DFT results

Q: What does r²SCAN give for SnBiTe3 (P21/m)?
A: The unit cell volume is 355.8 Å³ and the number of formula units Z is 2.

Q: What does PBE+D3 give for orthorhombic Ag₂CuSn (Pmn2₁, No. 31)?
A: The unit cell volume (8 atoms) is 141.3 Å³.

Q: What does PET-OMat-S (machine-learned potential) give for trigonal InAlPAs (P3m1, No. 156)?
A: The unit cell volume (4 atoms) is 99.70 Å³.

Q: What does r²SCAN give for tetragonal Hf₃P (I-4, No. 82)?
A: The unit cell volume is 606.7 Å³ and the number of formula units Z is 8.

Task: estimate the AM05 result for cubic BST50 (BaSrTi₂O₆) (Fm-3m, No. 225).
Answer: unit cell volume 491.6 Å³ and number of atoms in the cell 40

Task: estimate the GGA-PBE result for trigonal cesium scandium molybdate (CsScMo₂O₈) (P-3m1, No. 164).
Answer: unit cell volume (12 atoms) 251.5 Å³ and volume per atom 20.96 Å³

Q: What does MACE-MPA-0 (machine-learned potential) give for monoclinic YWAs₃ (P2₁/m, No. 11)?
A: The unit cell volume is 300.8 Å³ and the number of atoms in the cell is 10.

Task: estimate the GGA-PBEsol result for cubic Tc₃Ni (Pm-3m, No. 221).
Answer: unit cell volume 52.13 Å³, number of formula units Z 1 and volume per atom 13.03 Å³

Q: What does PET-MAD-S 1.6 (machine-learned potential) give for tetragonal CaAgPb₂ (P4/nmm, No. 129)?
A: The unit cell volume is 213.7 Å³ and the number of formula units Z is 2.

Q: What does GGA-PBEsol give for tetragonal Ag₄In₃ (I4/mmm, No. 139)?
A: The unit cell volume (Z = 2) is 271.4 Å³ and the volume per atom is 19.39 Å³.

Task: estimate the GGA-PBEsol result for tetragonal copper niobium selenide (Cu₃NbSe₄) (I-42m, No. 121).
Answer: unit cell volume 340.8 Å³ and number of atoms in the cell 16

Task: estimate the GGA-PBEsol result for tetragonal Ra₂MgF₆ (I4/mmm, No. 139).
Answer: unit cell volume 279.1 Å³, number of formula units Z 2 and volume per atom 15.50 Å³

Q: What does r²SCAN give for tetragonal aluminum nitride (AlN) (P4₂/mnm, No. 136)?
A: The unit cell volume (Z = 4) is 86.44 Å³ and the volume per atom is 10.80 Å³.

Q: What does GGA-PBEsol give for trigonal In₂AlAs₃ (P3m1, No. 156)?
A: The unit cell volume (Z = 1) is 157.6 Å³ and the volume per atom is 26.27 Å³.

Task: estimate the r2SCAN+rVV10 result for monoclinic Mn₄Rh₅Sb (C2/m, No. 12).
Answer: unit cell volume 287.2 Å³ and number of atoms in the cell 20

Q: What does r2SCAN+D4 give for C10H4Bi2S2 (P21/c)?
A: The unit cell volume is 513.3 Å³ and the number of formula units Z is 2.

Task: estimate the r²SCAN result for tetragonal Ta₄Cu₅ (I4/mmm, No. 139).
Answer: unit cell volume (Z = 2) 266.1 Å³

Q: What does GGA-PBEsol give for rhombohedral AuSn₂ (R-3m, No. 166)?
A: The unit cell volume (hexagonal axes) is 223.3 Å³ and the number of formula units Z is 3.

Q: What does HSE give for double perovskite LiBa₂O₆I?
A: The unit cell volume is 549.9 Å³, the number of atoms in the cell is 40 and the volume per atom is 13.75 Å³.

Task: estimate the GGA-PBEsol result for monoclinic Lu2O3 (C2/m).
Answer: unit cell volume 380.4 Å³ and number of atoms in the cell 30

Task: estimate the vdW-DF-cx result for orthorhombic C₂H₆Br₅SeTa (Cmc2₁, No. 36).
Answer: unit cell volume 1134 Å³ and number of atoms in the cell 60

Q: What does vdW-DF3-opt1 give for HgBeC4N4S4 (I-4)?
A: The unit cell volume is 496.9 Å³ and the number of atoms in the cell is 28.

Task: estimate the HISS+SOC result for AgCdInS3 (Cm).
Answer: unit cell volume 296.2 Å³ and number of atoms in the cell 12

Q: What does r2SCAN+D3(BJ) give for trigonal Sn₄S₄Se₃Te (P3m1, No. 156)?
A: The unit cell volume (12 atoms) is 303.9 Å³.